Computed values

| compound | case | theory | remark | metastable charge-state transition level (2−/3−) referenced to the VBM [eV] | metastable charge-state transition level (2−/3−) under the CBM [eV] |
|---|---|---|---|---|---|
| monoclinic HfO2 | Ti_Hf–v_Hf complex | hybrid DFT (HSE06) | the host may rearrange around Ti_Hf–v_Hf(-2); Ti_Hf–v_Hf can rearrange into a lower defect | 2.31 | 3.37 |